DFT results

V2Pt3S6Se4 [P3m1], lattice fixed to that of Nb2Pt3S6Se4; r²SCAN+D3(BJ); total magnetic moment per atom 0.15 μ_B/atom